Computed values

| compound | space group | case | functional | remark | result | expt. |
|---|---|---|---|---|---|---|
| Mg<sub>2</sub>Sc<sub>2</sub>Ni | I4/mmm | - | GGA-PBEsol | - | incompressibility 60 GPa | - |
| NaLi<sub>2</sub>Co(CO<sub>3</sub>)(PO<sub>4</sub>) | P2<sub>1</sub> | - | r2SCAN+U | - | volume per atom 10.6 Å³ per atom | - |
| RbKCo2Cl8 | P-1 | - | r2SCAN+U+rVV10 | - | effective mass of electrons 36.00 mₑ | - |
| NaFeI<sub>4</sub> | I-4 | - | r2SCAN+U+rVV10 | - | hole effective mass in the ab plane 4.8 mₑ; m*<sub>h</sub>,∥c 4.5 mₑ | - |
| CdAu<sub>2</sub>GeS<sub>4</sub> | Pna2<sub>1</sub> | - | HSE06 hybrid DFT | - | computed E<sub>gap</sub> 2.86 eV | - |
| Cs<sub>2</sub>CaMgBi<sub>2</sub> | P-4m2 | - | r2SCAN+rVV10 | - | modulus of the calcium nuclear quadrupole coupling e²Qq/h 0.815 MHz; highest Ca NQR frequency 0.175 MHz; EFG V<sub>zz</sub> (Mg) 0.76 ×10²¹ V/m²; η<sub>Q</sub>(Mg) 0.00; modulus of the magnesium nuclear quadrupole coupling e²Qq/h 3.64 MHz; highest Mg NQR frequency 1.09 MHz | - |
| beta-mercury(II) iodide | - | - | r2SCAN+rVV10 | - | electron density-of-states effective mass 0.83 mₑ; N<sub>c</sub> at 300 K 1.9e+19 per cm³; energy separation to the next conduction band 0.21 eV; m<sub>h</sub> 1.5 mₑ; valence-band density-of-states effective mass 3.3 mₑ; effective valence band density of states (300 K) 1.5e+20 per cm³ | HgI2 (phase not stated): hole mass 1.55 m_e (along c, polaron mass, at 5 K or lower, cyclotron resonance) |
| SrPdSn<sub>2</sub> | R-3m | - | r2SCAN meta-GGA | - | electronic density of states N(E<sub>F</sub>) with SO coupling 0.30 per eV per atom | - |
| Rb<sub>2</sub>Cu<sub>2</sub>PaTe<sub>4</sub> | C2/m | - | r2SCAN+rVV10 | - | E<sub>hull</sub> 0.0 meV per atom; cohesive energy (E<sub>coh</sub>) 3.87 eV/atom; calculated density 6.09 g/cm3; formation energy E<sub>f</sub> calculated with spin–orbit coupling (SOC) -0.884 eV/atom | - |
| V<sub>4</sub>Cr<sub>3</sub>Ga | P4/mmm | - | r2SCAN+SOC | - | orbital moment of V for c-axis magnetisation -0.016 μB; vanadium orbital moment m<sub>orb</sub> for S ∥ a -0.015 μB | - |
| LuMo in contact with a-ZrO<sub>2</sub> | - | - | r2SCAN meta-GGA | a learned potential made the glass | work function of the metal surface exposed by separating the interface 3.17 eV; work of adhesion W<sub>ad</sub> for rigid separation 3.96 J m⁻² | - |
| BaPtAuSb<sub>2</sub> | P2<sub>1</sub>/m | - | r2SCAN+rVV10 | - | 450 nm reflectance 46 %; 550 nm reflectance 43 %; 633 nm reflectance 42 %; 650 nm reflectance 44 % | - |
| beta-SeO2 | Pmc21 | +1.6% biaxial strain in the (001) plane | HSE06+D3(BJ) | without LO-TO splitting | ω<sub>max</sub>(Γ) 966 cm-1 | - |
| cadmium sulphide (CdS) | Pm-3n | - | r2SCAN+SOC | - | Δ<sub>SO</sub> 0.050 eV; magnitude of the valence-band spin splitting 0.00 meV; valence-band spin-splitting strength α<sub>v</sub> 0.00 eV Å; spin splitting Δ<sub>CB</sub> 0.00 meV; spin-splitting parameter α of the conduction band 0.00 eV Å | - |
| pyrochlore manganese pyroantimonate | - | - | r2SCAN+U | - | Mn RMS displacement per axis at 0 K 0.052 Å; Sb RMS displacement per axis at 0 K 0.028 Å; O RMS displacement per axis at 0 K 0.057 Å | - |
| V<sub>7</sub>S<sub>8</sub> | P-1 | evaluated at temperature T = 600 K | r2SCAN meta-GGA | - | κ<sub>L</sub> 4.3 W m⁻¹ K⁻¹; isotopically pure lattice thermal conductivity 4.3 W m⁻¹ K⁻¹; phonon thermal conductivity for a grain size of 100 nm 3.2 W m⁻¹ K⁻¹; lattice thermal diffusivity (D<sub>lat</sub>) 1.7 mm²/s; ρc_v 2.47 MJ/(m³ K); heat-capacity-weighted relative anharmonic linewidth (% of phonon frequency) 1.9 | - |
| Ni<sub>4</sub>Ag<sub>5</sub> | I4/mmm | - | MACE-MPA-0 (machine-learned potential) | - | lowest zone-center optical phonon frequency (negative if imaginary) 61.13 cm-1 | - |
| La<sub>3</sub>Ir<sub>8</sub>Sn | R3m | - | r2SCAN meta-GGA | - | ⟨V<sub>Bader</sub>⟩(La) 18.5 Å3; ⟨V<sub>Bader</sub>⟩(Ir) 18.9 Å3; ⟨V<sub>Bader</sub>⟩(Sn) 18.5 Å3 | - |
| MnBeTe2 | Cm | - | r2SCAN meta-GGA | not the ground state | magnetic moment per atom 1.25 μ_B/atom | - |
| ordered Zr<sub>0.25</sub>Ti<sub>0.75</sub>N | Pm-3m | dilute solid solution of palladium | r2SCAN meta-GGA | it replaces N | volume change ΔV 13.2 Å³ per solute atom | - |
| LaScGe | I4/mmm | - | r2SCAN meta-GGA | - | elastic constant C<sub>11</sub> 117 GPa; elastic constant C<sub>12</sub> 43.0 GPa; elastic constant C<sub>13</sub> 33.4 GPa; elastic constant C<sub>33</sub> 127 GPa; elastic constant C<sub>44</sub> 36.5 GPa; elastic constant C<sub>66</sub> 62.6 GPa | - |
| film of orthorhombic NbB (010) on tetragonal Ir<sub>3</sub>Si (001) | - | - | r2SCAN+rVV10 | - | work of interfacial separation 5.74 J m⁻²; shortest interatomic distance across the interface 2.50 Å; ΔΦ (NbB relative to Ir<sub>3</sub>Si) -1.47 eV | - |
| CaGa<sub>2</sub>SnAs<sub>4</sub> | I-42m | (1 1 4) face | r2SCAN+rVV10 | - | E<sub>surf</sub> 0.63 J m⁻² | - |
| CuNbS<sub>2</sub> | P6<sub>3</sub>/mmc | - | r2SCAN meta-GGA | - | EFG V<sub>zz</sub> (Cu) -9.37 ×10²¹ V/m²; η<sub>Q</sub>(Cu) 0.00; modulus of the copper nuclear quadrupole coupling e²Qq/h 49.8 MHz; highest Cu NQR frequency 24.9 MHz; EFG V<sub>zz</sub> (Nb) -4.90 ×10²¹ V/m²; η<sub>Q</sub>(Nb) 0.00 | - |
| Ca4MgIr | C2/c | - | r2SCAN meta-GGA | - | unscreened Drude ħω_p 3.04 eV; unscreened plasma energy (minimum over polarisation directions) 2.91 eV; lowest volume plasmon energy E<sub>p</sub> 9.16 eV; Q<sub>LSP</sub> (−ε′/ε″) at 633 nm 0.99; total solar absorptance of an opaque surface 35 %; T<sub>lum</sub> (film thickness 10 nm) 51 % | - |
| film of orthorhombic NiB (110) on rhombohedral LaCuO<sub>2</sub> (01-12) | - | - | r2SCAN+rVV10 | this method failed a lab check: work of separation | work of interfacial separation 1.74 J m⁻² | - |
| Sc<sub>3</sub>PoI<sub>7</sub> | P3m1 | - | r2SCAN+rVV10 | - | volume per atom 36.6 Å³ per atom | - |
| Sr-122 (SrFe<sub>2</sub>As<sub>2</sub>) | I4/mmm | - | revTPSS | - | Fe spin moment 2.08 μB | ordered moment 0.94 μB (for Fe) |
| MgSb | Pbca | evaluated at temperature T = 300 K | r2SCAN+rVV10 | - | a-axis κ<sub>ph</sub> within one 100 nm crystallite 2.2 W m⁻¹ K⁻¹; intragranular κ<sub>lat</sub> along the b axis (grain size 100 nm) 1.6 W m⁻¹ K⁻¹; lattice thermal conductivity along the c axis within a single 100 nm grain 1.4 W m⁻¹ K⁻¹ | - |
| Pd<sub>4</sub>AgAu<sub>4</sub> | I4/mmm | - | r2SCAN meta-GGA | - | 450 nm reflectance 52 %; 550 nm reflectance 58 %; 633 nm reflectance 62 %; 650 nm reflectance 62 % | - |
| largely disordered Ba<sub>3</sub>Pt in contact with a-ZrO<sub>2</sub>, with 2 O/nm² at the interface | - | - | r2SCAN with HSE06 band edges | a learned potential made the glass; doubtful | Φ<sub>Bp</sub> 4.408 eV | - |
| FeSi2 | Fm-3m | - | r2SCAN meta-GGA | - | lowest zone-center optical phonon frequency (negative if imaginary) 308.8 cm-1 | - |